Computed values

Calculations on ordered RuI2.5Cl0.5 (Amm2, no. 38) with r2SCAN+rVV10 yield a magnetic moment of 0.00 Bohr magnetons per atom.

Calculations on n-type conduction in O6SnTa2 (C2/m, no. 12) with HSE06 + SOC yield a Seebeck coefficient α for a doping density of 1e+18/cm³ at 600 K of -689 uV/K, a Seebeck coefficient α for a doping density of 1e+19/cm³ at 600 K of -491 uV/K, a Seebeck coefficient α for a doping density of 1e+20/cm³ at 600 K of -296 uV/K and a Seebeck coefficient α for a doping density of 1e+21/cm³ at 600 K of -125 uV/K.

Calculations on Au11LaZn (C2/m, no. 12) with r2SCAN yield a Re(ε) at 633 nm of -11 and an imaginary part of the dielectric function at 633 nm of 15.

With r2SCAN + SOC, we obtain for holes in Pt2SeS (P-4m2) (remark: The undoped crystal's own electrons and holes change the coefficient by 10 μV/K or more up to 10¹⁹ per cm³ at 600 K and up to 10²⁰ at 900 K, and the second set's often at heavier doping and lower temperature too. Those values hang on the gap, and on giving electrons and holes the same relaxation time. r2SCAN usually makes a gap too narrow. HSE06 gives these bands a gap of 1.38 eV) a Seebeck coefficient α for a doping density of 1e+18/cm³ at room temperature of 530 uV/K, a Seebeck coefficient α for a doping density of 1e+19/cm³ at room temperature of 338 uV/K, a Seebeck coefficient α for a doping density of 1e+20/cm³ at room temperature of 195 uV/K and a Seebeck coefficient α for a doping density of 1e+21/cm³ at room temperature of 103 uV/K.

With rVV10, we obtain for HfTe2 (R-3m) a lowest zone-centre optic mode frequency (negative when imaginary) of 80.48 cm^-1.

With r2SCAN, against HSE06's band edges, we obtain for a Si antisite on the Se site (Si_Se) in Ag2HgS3SeSi (Cm, no. 8) a depth of the donor charge transition level from the CBM of 1.00 eV, a defect acceptor level above the valence band edge of 1.33 eV and a trap depth of the deepest defect level, relative to the nearest band edge of 0.34 eV.

With r2SCAN + SOC, we obtain for n-type conduction in barium metasilicate (BaSiO3) (C2/c, no. 15) a (S²σ/τ)_max at room temperature of 2.9 ×10¹⁰ W/(m K² s), a (S²σ/τ)_max at T = 600 K of 7.9 ×10¹⁰ W/(m K² s) and a (S²σ/τ)_max at T = 900 K of 14 ×10¹⁰ W/(m K² s).

Calculations on CaLaIn (P3m1) with r2SCAN yield a position of the reflectivity dip of 400 nm and a R_min at the reflectivity dip of 43 %.